First-principles data

compound, space group, method, result
zinc-blende CdS, -, GGA-PBE, unit-cell volume 208.8 Å³; number of atoms in the cell 8
hexagonal La15Ge9O, P6_3mc, r²SCAN, unit-cell volume (Z = 2) 1458 Å³
cubic MgTiPtPd, F-43m, r²SCAN, unit-cell volume 249.2 Å³; number of formula units Z 4
hexagonal ordered Si0.5Ge0.5, P6_3mc, DFT-LDA, unit-cell volume 329.1 Å³; number of atoms in the cell 16
rock-salt ZnO, Fm-3m, r2SCAN+D4, unit-cell volume 77.03 Å³; number of formula units Z 4
Nb3InN, Cmcm, HSEsol, unit-cell volume (Z = 4) 309.8 Å³
tetragonal NbFe2Rh3, P-4m2, r²SCAN, unit-cell volume (Z = 4) 328.8 Å³
SrScP, P4/nmm, r2SCAN+rVV10, unit-cell volume (6 atoms) 170.2 Å³
trigonal W2Ru7Co, P3m1, GGA-PBEsol, unit-cell volume (Z = 1) 135.4 Å³; volume per atom 13.54 Å³
orthorhombic Sc2CoRh3Sn2, Fmmm, r²SCAN, unit-cell volume 515.2 Å³; number of atoms in the cell 32
rhombohedral In7P2As3Sb2, R3m, r²SCAN, unit-cell volume (hexagonal axes) 1241 Å³; number of formula units Z 3
GeSiS2Se2, C2, DFT-LDA, unit-cell volume 277.9 Å³; number of formula units Z 2; volume per atom 23.15 Å³